Calculated properties

HfTiO4 [P-4m2, #115]; PET-MAD-S 1.6 (machine-learned potential); conventional cell volume 63.17 Å³; number of atoms in the cell 6
black P [Cmce]; rVV10; volume of the conventional unit cell 163.6 Å³; number of atoms in the cell 8
GdBO3 [Pnma, #62]; r2SCAN; cell volume 221.4 Å³; number of formula units Z 4; volume per atom 11.07 Å³
Pd6Cu2Au [P42/mnm, #136]; r2SCAN; cell volume (18 atoms) 261.4 Å³
Pd5Cu2Au5 [C2/m]; r2SCAN; volume of the conventional unit cell 370.6 Å³; number of atoms in the cell 24; volume per atom 15.44 Å³
MnP-type VS; MACE-MPA-0 (machine-learned potential); volume of the unit cell (8 atoms) 106.4 Å³
Y2FeCoGe4 [C2]; r2SCAN; conventional cell volume 847.4 Å³; number of formula units Z 6; volume per atom 17.65 Å³
MgGe64 [P-43m, #215]; r2SCAN+rVV10; unit cell volume (Z = 1) 1472 Å³
AlGa3O6 [R3, #146]; PBE; volume of the unit cell (hexagonal axes, 30 atoms) 292.5 Å³
B2 NiSi; r2SCAN; unit-cell volume (Z = 1) 21.92 Å³
Cd2Hg2ZnS5 [Cm, #8]; HSE06; unit cell volume (20 atoms) 488.9 Å³
B2 CoFe [Pm-3m, #221]; PBE; cell volume V (2 atoms) 23.17 Å³
Ta2AuAl [P4mm, #99]; PBEsol; volume of the unit cell 67.05 Å³; number of formula units Z 1
CrTi2Te2 [I4/mmm, #139]; r2SCAN; cell volume V (10 atoms) 224.0 Å³
Li2CuVS4 [P-42m]; r2SCAN; cell volume V (8 atoms) 188.2 Å³
Sc2AgRh [P4/mmm, #123]; LDA; cell volume (4 atoms) 68.14 Å³
RhCu2Ga [P4/mmm]; OFR2; unit cell volume 50.04 Å³; number of atoms in the cell 4
Ni5Al [Pmmn, #59]; MACE-MPA-0 (machine-learned potential); volume of the conventional unit cell 134.1 Å³; number of formula units Z 2; volume per atom 11.17 Å³
WMoCl6 [P-31m, #162]; r2SCAN+U+rVV10; cell volume (8 atoms) 203.0 Å³
Ca3WO6 [R-3]; PBEsol; volume of the conventional unit cell (hexagonal axes, Z = 6) 824.8 Å³; volume per atom 13.75 Å³
Ru2CoNi2Al5 [P4mm, #99]; MACE-MPA-0 (machine-learned potential); volume of the unit cell (Z = 1) 126.4 Å³; volume per atom 12.64 Å³
C14H12CdN4O2S2 [P-1, #2]; r2SCAN+rVV10; unit cell volume (Z = 2) 791.0 Å³
Ti3In [Fmmm, #69]; PET-OMAD-S (machine-learned potential); cell volume (16 atoms) 279.3 Å³
Ni3CrMoO8(SO4) [P-1, #2]; r2SCAN+D4; conventional cell volume 409.0 Å³; number of atoms in the cell 36